DFT results

With r²SCAN, we obtain for Fe2GaSi (P4/mmm) a net magnetic moment of 0.27 μB/formula unit.